DFT results

compound, symmetry, case, functional, remark, result, measured
Ba3Se2S, P-3m1, -, r²SCAN+rVV10, -, gap slope with pressure -37.0 meV/GPa; computed gap slope with log volume 1.57 eV; computed least direct gap slope with log volume 2.04 eV; hydrostatic bulk modulus 42.5 GPa, -
NaCdSbS3, C2/c, -, HSE06, -, computed band gap 2.38 eV, -
Sr12P5N2, C2/m, -, r²SCAN+rVV10, -, electrons outside the atoms per formula unit 0.19, -
quartz (silica), P3_221, C substitutional on Si next to a B substitutional on Si, PBE0, -, transition level above valence band (0/-1) 3.46 eV, -
Mg2MnN2, P-3m1, -, r²SCAN+rVV10, -, density 3.90 g/cm³; energy above competing phases 170 meV/atom; cohesive energy 4.03 eV/atom, -
cesium uranate, I4/mmm, -, r²SCAN shifted to the HSE06 gap, -, refractive index at 589 nm (across c) 1.93; refractive index at 589 nm (along c) 1.94, -
Ti4SnBi, C2/m, 119Sn Mössbauer spectroscopy, r2SCAN, -, isomer shift against CaSnO3 or SnO2 (Sn) 1.67 mm/s; quadrupole splitting (Sn) 0.37 mm/s; field gradient Vzz (Sn) -4.35 ×10²¹ V/m²; field gradient's asymmetry (Sn) 0.32, -
amorphous 71.1HfO2-20.5Al2O3-8.4TiO2 (mol%), -, -, r²SCAN+rVV10, a learned potential made the glass, harmonic heat capacity (500 K) 0.419 J/(g K); harmonic heat capacity (600 K) 0.436 J/(g K), -
Ag3GeF7, R3m, -, HSE06, doubtful: it includes the strain energy of another functional's geometry, energy of formation -1.67 eV/atom, -
CdIn2F4, I4/mmm, -, r²SCAN+rVV10, -, energy above hull 0.0 meV/atom; cohesive energy 3.62 eV/atom; density 6.13 g/cm³, -
NaPS3, P2_1/m, "As substitutional on S (site 3 of 5), substitution level 1/24", r²SCAN+D3(BJ), -, net spin moment of the cell 1 μB; largest spin moment on one atom 0.331 μB, -
Gd2Ag2SeS3, Cm, -, r2SCAN, -, nearest neighbours (Ag–S) 2.62 Å; nearest neighbours (Ag–Se) 2.68 Å; nearest neighbours (Gd–S) 2.77 Å, -
TlBa2PuF8, I-4m2, -, HSE06, -, computed band gap 3.62 eV, -
Ba6PdPtAu2, R3, -, r2SCAN, -, energy of formation -0.64 eV/atom, -
cesium auride oxide, P6_3/mmc, -, r²SCAN+rVV10, -, field gradient Vzz (Cs) 9.94 ×10²¹ V/m²; field gradient's asymmetry (Cs) 0.38; quadrupole coupling size (Cs) 0.824 MHz; highest NQR line (Cs) 0.174 MHz; field gradient Vzz (O) -1.54 ×10²¹ V/m²; field gradient's asymmetry (O) 0.00, -
LiHf2N3, P-3m1, -, r2SCAN, -, energy of formation -1.83 eV/atom, -
beryllium bromide, Ibam, -, PBEsol, -, energy of formation -1.01 eV/atom, formation enthalpy = -353.5 kJ/mol (298.15 K)
Ti5Ru4Ga, P4/mmm, "neutral Ru vacancy (site 2 of 2), 40-atom cell", r²SCAN-L, -, density of states within about 0.4 eV of the Fermi level 0.514 states/eV per atom, -
V8Al4CN3, P-3m1, -, r2SCAN, -, computed band gap 0.00 eV, -
AuSn2Te, R-3m, -, r²SCAN+rVV10, -, computed band gap 0.00 eV, -
Ti3NbFe8Sn4, Pm-3m, "double counting: fixed, bands: r2scan, kelvin: 600", r²SCAN+DMFT at 600 K with a fixed double counting, -, "magnetic ions' share of the states at the poorer edge of the gap by DMFT, taken as 0 if there is no gap or a wide band sets it 0.00 %", -
Sr2ZnAsP (010), Cmc2_1, "top layer Sr, then P, from the bulk band edges", r²SCAN+rVV10, -, surface ionization energy 2.58 eV, -
Nb2Ru3Co, R-3m, in the Nb2Fe3Co lattice, r²SCAN-L, -, density of states within about 0.2 eV of the Fermi level 1.005 states/eV per atom, -
LaPtBN, P4/nmm, -, r2SCAN, -, reflectance (450 nm) 29 %; reflectance (550 nm) 25 %; reflectance (633 nm) 27 %; reflectance (650 nm) 28 %, -
Cd2Zn4(NH2)3F9, P21, -, HSE06, -, computed least direct gap 4.61 eV; computed band gap with spin-orbit coupling 4.61 eV; density 3.83 g/cm³; energy above competing phases 24 meV/atom, -
Ag5Mn4Ga5CrTe15, Cm, temperature: 300, Boltzmann equation in r²SCAN, without scattering by spins, mean lattice thermal conductivity at 300 K by the Boltzmann equation in r2SCAN 1.19 W/(m K); lattice thermal conductivity in its worst direction at 300 K by the Boltzmann equation in r2SCAN 0.93 W/(m K); ratio of the best direction's lattice thermal conductivity to the worst's at 300 K by the Boltzmann equation in r2SCAN 1.44, -
Sc6Se2S, P21/c, (001) surface, r2SCAN, -, surface energy 1.09 J/m2, -
Ti8Ge16O47Se, P1, -, HSE06, -, energy of formation -2.12 eV/atom, -
GdBi3Cr4O12, Pm, -, r²SCAN+U, -, magnetisation 0.35 T, -
Ca2NbPt3Ge4, P-4m2, -, r2SCAN, -, "electrons per atom (filled shells, Nb 4d) 4.4; band centre from the Fermi level (filled shells, Nb 4d) -2.20 eV; electrons per atom (filled shells, Pt 5d) 9.0; band centre from the Fermi level (filled shells, Pt 5d) -3.89 eV; electrons per atom (filled shells, Ge 4s) 1.5; band centre from the Fermi level (filled shells, Ge 4s) -8.98 eV", -
Zr5MoZn4, P4/mmm, -, r2SCAN, -, nearest neighbours (Zr–Mo) 2.85 Å; nearest neighbours (Zr–Zn) 2.89 Å, -
BiCoSbO6, P42nm, -, HSE06, -, computed least direct gap 0.49 eV, -